DFT results

| crystal | space group | method | remark | result |
|---|---|---|---|---|
| GaAl4P4Bi | R3m | PET-OMat-S (machine-learned potential) | - | unit-cell volume (hexagonal axes) 686.1 Å³; number of atoms in the cell 30 |
| AlF (aluminum monofluoride) | P3 | DFT (r2SCAN) | - | unit-cell volume 848.8 Å³; number of atoms in the cell 66 |
| Li2CrO4 (lithium chromate) | Fd-3m | r2SCAN+U | - | unit-cell volume 542.1 Å³; number of formula units Z 8 |
| TlCrMo2O8 | Pnma | r2SCAN+U | - | unit-cell volume 745.0 Å³; number of formula units Z 4 |
| Ba3Mn2As2Te2 | I4/mmm | hybrid DFT (HSE06) | - | unit-cell volume (18 atoms) 542.9 Å³; volume per atom 30.16 Å³ |
| MgCdZn4Se6 | Pmm2 | DFT-PBEsol | - | unit-cell volume 286.4 Å³; number of formula units Z 1 |
| ScAuO2 | P6_3/mmc | DFT (r2SCAN) | - | unit-cell volume 110.4 Å³; number of atoms in the cell 8 |
| Ti2V10CrMo3 | Pmmm | hybrid DFT (HSE06) | - | unit-cell volume 219.9 Å³; number of atoms in the cell 16 |
| Ti2NbRu3 | P4/mmm | PET-OMat-S (machine-learned potential) | - | unit-cell volume 90.51 Å³; number of formula units Z 1 |
| rhombohedral BaTiO3 | R3m | DFT (r2SCAN) | - | unit-cell volume (hexagonal axes) 195.6 Å³; number of formula units Z 3; volume per atom 13.04 Å³ |
| Hf2ZrN | Immm | hybrid DFT (HSE06) | - | unit-cell volume 141.5 Å³; number of formula units Z 2 |
| antifluorite lithium oxide | - | PBE0 | - | unit-cell volume (Z = 4) 95.28 Å³; volume per atom 7.940 Å³ |
| YCo2AlC | Cmcm | DFT-PBEsol | - | unit-cell volume (20 atoms) 267.3 Å³ |
| RuIr | Pm-3m | r2SCAN+rVV10 | doubtful | unit-cell volume (Z = 1) 29.25 Å³; volume per atom 14.62 Å³ |
| CaMgFeTe3 | Cm | DFT (r2SCAN) | - | unit-cell volume 4833 Å³; number of atoms in the cell 156 |
| BaNbV2O8 | C2/m | r2SCAN+U | - | unit-cell volume (Z = 2) 387.4 Å³ |